{"formula": "monoclinic Sr3CaN2Br2", "sg": "No. 6", "xc": "DFT-PBEsol", "mean electronic dielectric constant ε∞": 5.135, "average linear thermal expansion coefficient at 300 K [×10⁻⁶ K⁻¹]": 16.70, "thermodynamic Grüneisen parameter γth at 300 K": 1.553, "Cp at 300 K [J/(mol K)]": 189.84, "absolute entropy at 298.15 K [J/(mol K)]": 272.64, "static refractive index n(0) averaged over directions": 2.266}